anatase-type ZrO2 / SevenNet-l3i5 (machine-learned potential) / unit-cell volume (12 atoms) 178.4 Å³
YbFCl (space group P4/nmm, no. 129) / hybrid DFT (HSE06) (remark: doubtful: two programs disagree under PBEsol) / unit-cell volume 97.14 Å³ / number of formula units Z 2